We ran PBEsol on a tetragonal RuCuAl<sub>3</sub>(110) slab (I4mm) (8.8 Å thick) (remark: doubtful) and found that its D(E) averaged from about 0.2 eV below to about 0.2 eV above E<sub>F</sub> is 0.393 states/eV per atom.
When the complex formed by Cl incorporated on the O sublattice and a vacant O site in B4 ZnO is calculated with r2SCAN, the minimum energy found with respect to the nearest pair for charge +3 and defect–defect distance 4.56 Å is -0.16 eV.
We ran r2SCAN+rVV10 on orthorhombic AgGa<sub>2</sub>As (Pmm2) and found that its volumetric mass density is 6.69 g/cc, its energy relative to the most stable decomposition products is 142 meV atom⁻¹, its cohesive energy of the solid is 3.16 eV per atom and its Fermi-level density of states is 0.22 per eV per atom.
We ran revTPSS on cubic HfRu<sub>8</sub>Si<sub>7</sub> (Pm-3m) and found that its computed electronic band gap is 0.00 eV.